Simulation summary

At the PBE+D3(BJ) level, Al4TeSe2S (space group P31m, no. 157) shows an energy of formation of -0.61 eV per atom.

According to vdW-DF-cx, an atomically thin sheet of AgSiF6 (space group P-1, no. 2) (N = 2 layers) has a cleavage energy of 0.65 J/m².

According to PET-OMAD-S (machine-learned potential), NiCu2Al3 (space group P4/mmm, no. 123) has a volume of 12.5 Å³ per atom.

At the r2SCAN level, NaBaP (space group P-62m, no. 189) shows a density of 3.72 g/cm³, an energy above competing phases of -82 meV/atom and a cohesive energy of 3.15 eV/atom.

At the rev-vdW-DF2 level, ZrTiBr (space group P-3m1, no. 164) shows a density of 5.58 g/cm³, an energy above competing phases of 169 meV/atom and a states at Fermi level of 1.06 per eV per atom.

At the LDA level, CdAl3 (space group P-6m2, no. 187) shows a shear modulus (Hill average) of 24.44 GPa, a Young's modulus (Hill average) of 66.47 GPa, an elastic constant C11 of 109.1 GPa, an elastic constant C12 of 64.47 GPa, an elastic constant C13 of 64.08 GPa and an elastic constant C33 of 107.3 GPa.

At the r2SCAN level, NaAgF3 (space group Cc, no. 9) shows a density of 4.35 g/cm³, an energy above competing phases of 19 meV/atom and a cohesive energy of 3.29 eV/atom.

At the r²SCAN+rVV10 level, Sr2VWO6 (space group I4/m) shows a volume of 12.2 Å³ per atom.